Calculated properties

With DFT-PBEsol, we obtain for Zn4Hg4Se7S (P1) a unit-cell volume (16 atoms) of 398.4 Å³.

With DFT-r2SCAN, we obtain for Zn5MgS4Te2 (P3m1) a unit-cell volume (12 atoms) of 276.4 Å³.

With DFT-r2SCAN, we obtain for rankinite (Ca3Si2O7) a unit-cell volume of 642.2 Å³ and a number of formula units Z of 4.

With r2SCAN+rVV10, we obtain for Hf6C3N2O (C2/m) a unit-cell volume of 288.1 Å³ and a number of formula units Z of 2.